Computed values

Crystal; Space group; Theory; Remark; E_a(H2(g) dissociative adsorption, RPBE) [eV]; RPBE transition-state energy for H2 dissociation [eV]; Final-state energy E_FS for H2 dissociation (adjacent fragments, RPBE) [eV]
(20-1) MoGeAs surface; C2/m, No. 12; RPBE; on (20−1), next to Ge; 0.568; 0.57; -0.42